Simulation summary

[HSE] GaZrTe in P4/nmm: calculated energy gap = 0.0 eV
[r2SCAN+U+rVV10] NaTl2TiCl6 in P-1: maximum spin moment within an atomic sphere = 0.83 Bohr magnetons